DFT results

r2SCAN predicts that lithium metaarsenite (No. 4) has a unit cell volume of 112.2 Å³ and a number of formula units Z of 2. PBEsol predicts that calcium bromide chloride (No. 10) has a unit-cell volume (Z = 2) of 180.8 Å³. r2SCAN predicts that AmZnPO (No. 166) has a unit cell volume (hexagonal axes) of 414.2 Å³, a number of atoms in the cell of 24 and a volume per atom of 17.26 Å³. PBEsol predicts that NaMo₂O₄ (No. 141) has a volume of the conventional unit cell (28 atoms) of 322.1 Å³ and a volume per atom of 11.50 Å³.